Calculated properties

Within PBE+D3(BJ), Cu4OS (P-43m) is found to have a volume of the conventional unit cell of 96.76 Å³ and a number of atoms in the cell of 6.

Within PET-OMat-S (machine-learned potential), Li₂VSe₂ (Fmm2, orthorhombic) is found to have a volume of the conventional unit cell of 826.1 Å³ and a number of atoms in the cell of 40.

yttrium fluoroselenide (P6₃/mmc, hexagonal) was studied in DFT-LDA, where its volume of the conventional unit cell equals 102.8 Å³, its number of atoms in the cell equals 6 and its volume per atom equals 17.14 Å³.

Within DFT (PBEsol), Ti₄AsSiN₂ (P6̄m2, hexagonal) is found to have a volume of the conventional unit cell (Z = 1) of 98.56 Å³.